Formula, Space group, Method, Transverse speed of sound in a polycrystal [km/s], Elastic Debye temperature [K]
NaLiWO4, "R3, rhombohedral", MACE-MPA-0 (machine-learned potential), 1.407, 185.2
NbMoCr3C2, "Cm, monoclinic", PET-OMat-S (machine-learned potential), 3.724, 561.5
Sc2Al3Si2, C2/m, GGA-PBEsol, 4.853, 624.1
Mg4Hf4SbAs3, "Amm2, orthorhombic", PET-OMat-S (machine-learned potential), 2.005, 241.6
Ag2NbAsO6, "P-1, triclinic", GGA-PBEsol, 1.940, 267.4
Ti2Mn3Te4, "Cm, monoclinic", MACE-MPA-0 (machine-learned potential), 1.874, 222.3
Cd6S2Te3Se, Cm, GGA-PBEsol, 1.626, 175.7
TaNb3Co4Si4, P-43m, SevenNet-0 (machine-learned potential), 2.351, 321.7
MgCdZn3Te5, "Imm2, orthorhombic", GGA-PBEsol, 1.840, 197.1
CsMg2GaSe4, "I-42m, tetragonal", GGA-PBEsol, 1.753, 193.0
Ta3WB4, "P-1, triclinic", MACE-MPA-0 (machine-learned potential), 3.795, 562.4
Ca3CdF8, "Pm-3m, cubic", GGA-PBEsol, 3.109, 437.6
Ta3Nb5AlGaGe2, "P1, triclinic", PET-MAD-S 1.6 (machine-learned potential), 3.119, 401.6
Mg2Hg2TeSe3, Fmm2, PET-MAD-S 1.6 (machine-learned potential), 1.562, 169.3
B5N4P, "I-4, tetragonal", GGA-PBEsol, 9.313, 1596
Mn2Fe2PtNi3, "I4mm, tetragonal", GGA-PBEsol, 3.227, 475.6